DFT results

r²SCAN run on SrCu₂Ga (R-3m, No. 166) finished: total spin moment = 0.00 μB per formula unit